Calculated properties

Q: What does r2SCAN+rVV10 give for PaF5 (I4/m)?
A: The band gap pressure coefficient is -17.5 meV/GPa, the calculated band gap volume deformation potential is 0.41 eV, the calculated slope of the minimum direct gap vs. ln(V/V_0) is 0.33 eV and the inverse volume compressibility is 23.7 GPa.